Calculated properties

Crystal	Space group	Method	Result
VMo3Co4Si4	P-43m	PBE	unit cell volume (Z = 1) 167.8 Å³; volume per atom 13.98 Å³
Al5In2GaAs8	I-4m2	PBEsol	unit cell volume 768.8 Å³; number of formula units Z 2
Nb2V3Ga	P63/mmc	r2SCAN	unit cell volume (Z = 2) 180.4 Å³
NbV₂C	#63	optB88-vdW	unit cell volume (Z = 4) 191.9 Å³; volume per atom 11.99 Å³